First-principles data

PBEsol predicts that AgPt3Au4Al8 (No. 1) (remark: doubtful: it relaxed to a cell whose proportions differ from the given one's by over 8%) has a unit-cell volume of 262.5 Å³, a number of formula units Z of 1 and a volume per atom of 16.41 Å³.

PBE+D3(BJ) predicts that CuBr-IV has a unit-cell volume of 83.98 Å³ and a number of atoms in the cell of 4.

PBEsol gives K5Cl4Br (No. 166) a unit-cell volume (hexagonal axes) of 938.8 Å³, a number of formula units Z of 3 and a volume per atom of 31.29 Å³.

r²SCAN+rVV10 predicts that K2Na2PdSe3 (No. 63) has a unit-cell volume (32 atoms) of 875.2 Å³.